MgCdGeCl6 (space group P42nm); r2SCAN+rVV10; Bader partial charge averaged over Mg sites 1.74 e; Bader partial charge averaged over Cd sites 1.25 e; Bader partial charge averaged over Ge sites 1.22 e; Bader partial charge averaged over Cl sites -0.70 e
tetragonal YSc2Rh4Al (space group P4/mmm); r2SCAN; modulus of elasticity in shear 60 GPa; Young's modulus 159 GPa
monoclinic ordered Ta0.5Nb2.5Ru2 (space group C2/m); r2SCAN; atomic volume 16 Å³/atom
monoclinic Mg5In5Ga2 (space group C2/m); r2SCAN; Vzz(Ga) -1.79 ×10²¹ V/m²; EFG asymmetry parameter η at the Ga site 0.29; size of the Ga NMR quadrupolar coupling CQ 7.42 MHz; highest Ga NQR frequency 3.76 MHz
BaIn2 (space group Imma), -0.75% biaxial strain in the (001) plane; MACE-MPA-0 (machine-learned potential); frequency of the lowest Γ-point optical mode (negative values denote imaginary frequencies) 50.42 cm⁻¹
tetragonal ordered HfIn0.5Ga0.5 (space group P4/mmm); HISS (remark: doubtful); average electron speed at the Fermi level 6.400 10⁵ m/s
Zr3TaC2N2 (space group R-3m), +1.5% biaxial strain in the (0001) plane; PET-OMat-S (machine-learned potential) (remark: without LO-TO splitting); top zone-centre optical mode 624 cm⁻¹
rhombohedral Sc8SiTe4Se3 (space group R-3m); r2SCAN; computed bandgap energy 0.0 eV
Sb on Ga2AsSb(110); r2SCAN; areal energy density of the interface 0.576 J/m²
Gd3Tl5 (space group Cmcm); r2SCAN; Bader partial charge averaged over Gd sites 1.42 e; Bader partial charge averaged over Tl sites -0.85 e
orthorhombic CuAlSeS (space group I2_12_12_1); r2SCAN; largest principal value of the r2SCAN BTE lattice thermal conductivity tensor at 300 K 5.19 W m⁻¹ K⁻¹
tetragonal Ag9Zn2Ga (space group P4/mmm), Cd(Zn), 1 in 4; r2SCAN (remark: doubtful: the k-mesh, or the interpolation on it, may be too coarse); length of lattice vector a 4.063 Å; unit-cell parameter c 12.27 Å
monoclinic BaIn2O4(011) surface (space group P2_1/c), terminated by O (out of BaIn2O2) over BaIn2O (out of BaIn2O2) and 2 O, from the bulk band edges; HSE06; surface ionization potential 6.0 eV
cubic ordered ZnSe0.75S0.25 (space group P-43m), Va(Se); HSE06 (remark: further charges may be stable); (+2/0) CTL above the VBM 1.47 eV; (+2/0) CTL below the CBM 1.12 eV; (0/-2) CTL above the VBM 2.44 eV; (0/-2) CTL below the CBM 0.15 eV
rhombohedral CaPuN2 (space group R-3m); r2SCAN; nearest-neighbour bond length d(Pu–N) 2.38 Å; nearest-neighbour bond length d(Ca–N) 2.58 Å
C22H18Ag4N4O8 (space group P-1); r2SCAN+rVV10; stiffness matrix element C44 24.1 GPa; stiffness matrix element C55 4.9 GPa; stiffness matrix element C66 8.7 GPa; stiffness matrix element C14 7.3 GPa; stiffness matrix element C15 -0.7 GPa; stiffness matrix element C16 -2.7 GPa
monoclinic AlNbO4; r2SCAN; shortest interatomic distance d_min 1.794 Å
chalcopyrite Ga0.5Al0.5N, -2.25% biaxial strain in the (001) plane, other dimensions held; PBEsol; strain energy 16.52 meV/atom; mean biaxial stress (tension positive) -10.68 GPa
YbCo2Si2 (space group I4/mmm); r2SCAN; interband part of Im ε(ω) at a photon energy of 0.5 eV 55; interband part of Im ε(ω) at a photon energy of 0.75 eV 45; interband part of Im ε(ω) at a photon energy of 1 eV 36; interband part of Im ε(ω) at a photon energy of 1.25 eV 26; interband part of Im ε(ω) at a photon energy of 1.5 eV 20; interband part of Im ε(ω) at a photon energy of 2 eV 14
rhombohedral SrAl2Sb2O7 (space group R32), at 300 K; r2SCAN; cubic anharmonic force as a percentage of the harmonic force at classical thermal displacements 16; Γ_4ph as a percentage of Γ_total for heat-carrying phonons 10; percentage of κ_lat carried by phonon coherences 4
hexagonal CaRh6As4 (space group P-6m2); r2SCAN; ratio of absorption cross-section to particle volume for a small sphere suspended in water at wavelengths of 400 to 700 nm 13 μm²/μm³; ratio of absorption cross-section to particle volume for a small sphere suspended in water at wavelengths of 700 to 1350 nm 4.9 μm²/μm³
LaAcTh2Sb4 (space group P2/m); r2SCAN+rVV10; g(EF) 0.47 per eV per atom
KGaSe2 (space group C2/c), (001) surface, 10.7 Å film; r2SCAN+rVV10; surface electron affinity (EA) 2.6 eV
BiOCl on MoTe2; r2SCAN+rVV10 with HSE06 band edges; conduction band offset (BiOCl relative to MoTe2) -0.950 eV
BaFe2(PO4)2 (space group P1), at 300 K; r2SCAN+U; median heat-carrier MFP 12 nm; median speed of heat-carrying phonons 2.6 km/s; thermal-conductivity-weighted median phonon lifetime 4.9 ps
orthorhombic V2ReCuAs2 (space group Imma); HSE06; atomic volume 14 Å³/atom
hexagonal DyCu3Ga2 (space group P6/mmm); r2SCAN (remark: 4f levels left out); computed bandgap energy 0.0 eV
rhombohedral Zr6Al7 (space group R-3m); r2SCAN; atomic volume 19 Å³/atom
rhombohedral ZnAlSbTe (space group R3m), at 600 K; r2SCAN+rVV10; lattice contribution to the thermal conductivity parallel to a 7.2 W m⁻¹ K⁻¹; b-axis lattice thermal conductivity 7.2 W m⁻¹ K⁻¹; lattice part of the thermal conductivity along c 6.7 W m⁻¹ K⁻¹
monoclinic B5N3As2 (space group Cm), -2% biaxial strain in the (001) plane; r2SCAN; computed bandgap energy 0.0 eV
tetragonal LaNiBC (space group P4/nmm); r2SCAN; ρ_calc 6.60 g/cc; atomisation energy per atom 5.99 eV per atom; electronic DOS g(EF) 0.236 per eV per atom
orthorhombic AgCuS (space group Pnma); r2SCAN; energy above the ground-state hull 17 meV/atom; atomisation energy per atom 3.42 eV per atom; ρ_calc 6.33 g/cc [measured: AgCuS (stromeyerite, Cmcm): density 6.26 g/cm³ (calculated from X-ray cell)]